DFT results

formula, symmetry, theory, N(EF) [per eV per atom]
NaRu2P2, I4/mmm, r2SCAN, 0.47
Ir2AgZn9, No. 123, r2SCAN, 0.27
Zr4In5Ga2, P2/m, r2SCAN, 0.48
BaCaPd2Ga2, No. 164, r2SCAN, 0.49
CaSc3Pt4, P4/mmm, r2SCAN, 0.49
LaCo2Ga2B, No. 123, r2SCAN, 0.39
U2In3Sn3, No. 47, r2SCAN, 0.57
Mg5Au, No. 189, r2SCAN, 0.26
Pb2OsO5, Immm, r2SCAN, 0.38
ScRhZn, No. 63, r2SCAN, 0.55
TiTa, P21/m, r2SCAN, 1.09
TaAl3, No. 59, r2SCAN, 0.047